Calculated properties

Task: estimate the DFT-r2SCAN result for cubic Co1 Sc1 Zn1 Zr1 (F-43m).
Answer: interband ε2 (3 eV) 14 and interband ε2 (5 eV) 7.2

Q: What does r2SCAN+DMFT at 600 K with no U on the anions give for IrVO5 (C2/c)?
A: The gap of the paramagnet in DMFT's optics is 0.0 eV.

Task: estimate the DFT-r2SCAN result for tetragonal Al1 As1 Zr4 (P4/mcc).
Answer: shear modulus 76.6 GPa, Young's modulus 189 GPa, Poisson ratio 0.23, density 6.36 g/cm³, hydrostatic bulk modulus 117 GPa and universal anisotropy index 0.29

Task: estimate the r2SCAN+rVV10 with HSE06 band edges result for a missing Re atom in rhombohedral I4 Re6 Se7 (R3c) (18b position, fractional coordinates 0.16, 0.02, 0.57) (remark: further charges may be stable).
Answer: transition level above valence band (+1/0) 0.50 eV, transition level below conduction band (+1/0) 1.99 eV, transition level above valence band (0/-1) 1.12 eV, transition level below conduction band (0/-1) 1.37 eV, transition level above valence band (-1/-2) 1.91 eV and transition level below conduction band (-1/-2) 0.58 eV

Task: estimate the DFT-r2SCAN result for a (102) slab of tetragonal B2 Fe5 Si1 (I4/mcm).
Answer: work function 4.67 eV

Task: estimate the DFT-PBEsol result for tetragonal Ca1 Cl4 Cs2 (I4/mmm).
Answer: calculated band gap 5.14 eV

Q: What does PBEsol+DMFT at 600 K with a fixed double counting, paramagnetic give for Ti3CBi (Cmcm)?
A: The paramagnet's gap by DMFT is 0.0 eV, the mass enhancement by DMFT is 1.20, the electronic heat capacity coefficient γ by DMFT, per formula unit is 9.0 mJ/(mol K²), the largest instantaneous local moment along one axis by DMFT is 1.63 μB and the paramagnet's largest lasting local moment along one axis by DMFT is 0.14 μB.

Task: estimate the r2SCAN+rVV10 result for monoclinic C16H12N6Pd (P21/c).
Answer: electron density of states mass 2.7 m_e, effective density of conduction states at 300 K 1.1e+20 per cm³, distance to the next conduction band 0.00 eV, hole mass 20 m_e, hole density of states mass 15 m_e and effective density of valence states at 300 K 1.4e+21 per cm³

Task: estimate the HSEsol result for a P atom occupying a C lattice site in rhombohedral C1 Ga1 Ti6 (R-3) (1 in every 4 substituted).
Answer: density of states within about 0.4 eV of the Fermi level 0.616 states/eV per atom

Task: estimate the GW (G0W0 from r2SCAN) result for Mg2SnGeO6 (Amm2) (2 + 2 superlattice) (remark: doubtful: the result may have an error that comes from the set-up or the analysis).
Answer: onset of strong absorption (10 per μm) 5.744 eV

Task: estimate the DFT-r2SCAN result for hexagonal B1 Ir2 Zn1 (P63/mmc).
Answer: elastic constant (C11) 475 GPa, elastic constant (C12) 137 GPa, elastic constant (C13) 167 GPa, elastic constant (C33) 424 GPa and elastic constant (C44) 47.2 GPa

Task: estimate the DFT-r2SCAN result for orthorhombic Co2 Ru1 Y6 (Immm).
Answer: mean Bader basin volume (Y) 20.5 Å³, mean Bader basin volume (Co) 25.9 Å³ and mean Bader basin volume (Ru) 38.6 Å³